First-principles data

| Compound | Space group | Functional | Remark | Result |
|---|---|---|---|---|
| LaAg$_{5}$Al$_{2}$ | Immm, orthorhombic | r²SCAN | - | volume of the conventional unit cell (Z = 2) 322.6 Å³ |
| FeTe | Cmcm, orthorhombic | SevenNet-l3i5 (machine-learned potential) | doubtful: it relaxed to a cell whose proportions differ from the given one's by over 8% | volume of the conventional unit cell (Z = 4) 147.8 Å³ |